Calculated properties

bismuth indate (R-3, no. 148) | r2SCAN | avg. Bader vol. (Bi) 18.3 Å3 | avg. Bader vol. (In) 12.6 Å3 | avg. Bader vol. (O) 13.6 Å3
EuB₁₂H₁₂ (P31c, no. 159) | r2SCAN | avg. Bader vol. (Eu) 19.6 Å3 | avg. Bader vol. (B) 6.5 Å3 | avg. Bader vol. (H) 10.4 Å3
WMo3 (Fm-3m) | r2SCAN | avg. Bader vol. (W) 17.0 Å3 | avg. Bader vol. (Mo) 15.3 Å3
Bi₃InTe₆ (Cmc2₁, no. 36) | r²SCAN+rVV10 | avg. Bader vol. (Bi) 27.6 Å3 | avg. Bader vol. (In) 24.9 Å3 | avg. Bader vol. (Te) 40.7 Å3
MoNi₂Rh (Pmm2, no. 25) | r2SCAN | avg. Bader vol. (Mo) 12.8 Å3 | avg. Bader vol. (Ni) 11.3 Å3 | avg. Bader vol. (Rh) 14.7 Å3
LiSrMnCl₆ (C2, no. 5) | r²SCAN+U+rVV10 | avg. Bader vol. (Li) 3.5 Å3 | avg. Bader vol. (Sr) 19.2 Å3 | avg. Bader vol. (Mn) 9.5 Å3 | avg. Bader vol. (Cl) 30.9 Å3
Ag₅Sb (C2/m, no. 12) | r2SCAN | avg. Bader vol. (Ag) 17.9 Å3 | avg. Bader vol. (Sb) 22.5 Å3
YScCo₂Ge₂ (P-3m1, no. 164) | r2SCAN | avg. Bader vol. (Y) 16.2 Å3 | avg. Bader vol. (Sc) 9.9 Å3 | avg. Bader vol. (Co) 15.7 Å3 | avg. Bader vol. (Ge) 22.2 Å3
NH4NiPO4·6H2O (Pmn21) | r²SCAN+U+rVV10 | avg. Bader vol. (N) 17.2 Å3 | avg. Bader vol. (H) 1.8 Å3 | avg. Bader vol. (Ni) 8.9 Å3 | avg. Bader vol. (P) 2.8 Å3 | avg. Bader vol. (O) 16.8 Å3
Ag₁₄AlSi (Amm2, no. 38) | r2SCAN | avg. Bader vol. (Ag) 17.3 Å3 | avg. Bader vol. (Al) 11.8 Å3 | avg. Bader vol. (Si) 17.8 Å3
Sr₃Pr₂UP₆ (C2/m, no. 12) | r²SCAN+rVV10 | avg. Bader vol. (Sr) 19.5 Å3 | avg. Bader vol. (Pr) 20.8 Å3 | avg. Bader vol. (U) 19.6 Å3 | avg. Bader vol. (P) 33.2 Å3
Pt3Ge (I4/mcm) | r2SCAN | avg. Bader vol. (Pt) 16.6 Å3 | avg. Bader vol. (Ge) 11.2 Å3
Fr₄CuSi₂O₇ (P-1, no. 2) | r2SCAN | avg. Bader vol. (Fr) 39.8 Å3 | avg. Bader vol. (Cu) 14.2 Å3 | avg. Bader vol. (Si) 2.9 Å3 | avg. Bader vol. (O) 17.7 Å3
Tl2Ca3O6 (Pbam) | r2SCAN | avg. Bader vol. (Tl) 16.1 Å3 | avg. Bader vol. (Ca) 11.8 Å3 | avg. Bader vol. (O) 14.6 Å3
La₅Ru₃Al₂ (I2₁3, no. 199) | r2SCAN | avg. Bader vol. (La) 24.4 Å3 | avg. Bader vol. (Ru) 31.0 Å3 | avg. Bader vol. (Al) 15.7 Å3
Ni6InTe2 (I4mm) | r2SCAN | avg. Bader vol. (Ni) 12.2 Å3 | avg. Bader vol. (In) 14.5 Å3 | avg. Bader vol. (Te) 24.3 Å3
K₂NaInBr₄ (P2/m, no. 10) | r²SCAN+rVV10 | avg. Bader vol. (K) 21.7 Å3 | avg. Bader vol. (Na) 10.6 Å3 | avg. Bader vol. (In) 30.8 Å3 | avg. Bader vol. (Br) 44.8 Å3
Zr₂Ru₅AlSi₂ (P4/mbm, no. 127) | r2SCAN | avg. Bader vol. (Zr) 13.1 Å3 | avg. Bader vol. (Ru) 19.5 Å3 | avg. Bader vol. (Al) 6.9 Å3 | avg. Bader vol. (Si) 9.5 Å3
La3PtAl3Ge2 (P-62m) | r2SCAN | avg. Bader vol. (La) 22.5 Å3 | avg. Bader vol. (Pt) 34.6 Å3 | avg. Bader vol. (Al) 15.0 Å3 | avg. Bader vol. (Ge) 28.9 Å3
CsReH₂Br₈ (C2/m, no. 12) | r²SCAN+rVV10 | avg. Bader vol. (Cs) 38.3 Å3 | avg. Bader vol. (Re) 14.2 Å3 | avg. Bader vol. (H) 4.5 Å3 | avg. Bader vol. (Br) 35.4 Å3
K₂GeOS₂ (C2/m, no. 12) | r²SCAN+rVV10 | avg. Bader vol. (K) 21.9 Å3 | avg. Bader vol. (Ge) 11.3 Å3 | avg. Bader vol. (O) 19.9 Å3 | avg. Bader vol. (S) 36.6 Å3
CsBa₂Cr₂H₁₁ (I4/mmm, no. 139) | r2SCAN | avg. Bader vol. (Cs) 40.1 Å3 | avg. Bader vol. (Ba) 26.7 Å3 | avg. Bader vol. (Cr) 11.7 Å3 | avg. Bader vol. (H) 11.7 Å3
YZrTi (Pmmn, no. 59) | r2SCAN | avg. Bader vol. (Y) 21.1 Å3 | avg. Bader vol. (Zr) 32.8 Å3 | avg. Bader vol. (Ti) 18.5 Å3
Sr2As3 (Pnna) | r²SCAN+rVV10 | avg. Bader vol. (Sr) 19.4 Å3 | avg. Bader vol. (As) 31.6 Å3
BaTaF7 (P21/c) | r2SCAN | avg. Bader vol. (Ba) 24.5 Å3 | avg. Bader vol. (Ta) 8.7 Å3 | avg. Bader vol. (F) 16.4 Å3
La₄Si₂O₇Se₃ (I4₁/amd, no. 141) | r2SCAN | avg. Bader vol. (La) 19.3 Å3 | avg. Bader vol. (Si) 2.9 Å3 | avg. Bader vol. (O) 14.5 Å3 | avg. Bader vol. (Se) 31.8 Å3
Co2MnSe4 (Fd-3m) | r2SCAN | avg. Bader vol. (Co) 10.5 Å3 | avg. Bader vol. (Mn) 14.9 Å3 | avg. Bader vol. (Se) 24.0 Å3
Sc₅Mg₄Hf (P4/mmm, no. 123) | r2SCAN | avg. Bader vol. (Sc) 18.2 Å3 | avg. Bader vol. (Mg) 27.0 Å3 | avg. Bader vol. (Hf) 35.3 Å3
Mg₈PtGa₂ (C2/m, no. 12) | r2SCAN | avg. Bader vol. (Mg) 7.8 Å3 | avg. Bader vol. (Pt) 56.6 Å3 | avg. Bader vol. (Ga) 48.3 Å3
K2GeP2 (Ibam) | r²SCAN+rVV10 | avg. Bader vol. (K) 22.9 Å3 | avg. Bader vol. (Ge) 15.9 Å3 | avg. Bader vol. (P) 38.7 Å3
ZnGa12Al6 (R-3) | r2SCAN | avg. Bader vol. (Zn) 17.1 Å3 | avg. Bader vol. (Ga) 20.9 Å3 | avg. Bader vol. (Al) 13.9 Å3
MnPd₉Te₂ (P4/mmm, no. 123) | r2SCAN | avg. Bader vol. (Mn) 11.3 Å3 | avg. Bader vol. (Pd) 16.0 Å3 | avg. Bader vol. (Te) 18.8 Å3